| compound | symmetry | theory | result |
|---|---|---|---|
| SnGe4O9 | C2, No. 5 | DFT (r2SCAN) | unit cell volume 358.4 Å³; number of atoms in the cell 28 |
| cadmium mercury telluride (CdHg2Te3) | C222, No. 21 | DFT (PBEsol) | unit cell volume (Z = 4) 849.6 Å³; volume per atom 35.40 Å³ |